Calculated properties

Ca2PdNbO6 (P2_1/m), temp. 300 K
functional: r2SCAN
phonon frequency below which 50% of the heat is carried: 76 cm-1
phonon frequency below which 90% of the heat is carried: 232 cm-1